First-principles data

compound, symmetry, method, ρ [g/cm³], energy above the lowest-energy combination of other phases [meV/atom], cohesive energy [eV atom⁻¹], electronic DOS g(EF) [per eV per atom]
rhombohedral V2CAs2, #166, r2SCAN+rVV10, 5.92, 107, 5.17, 0.67